Simulation summary

zinc-blende GaP (space group F-43m) by DFT (r2SCAN) → unit cell volume 161.7 Å³, number of formula units Z 4
InGa3As2N2 (space group No. 6) by PET-OMAD-S (machine-learned potential) → unit cell volume 139.0 Å³, number of formula units Z 1, volume per atom 17.37 Å³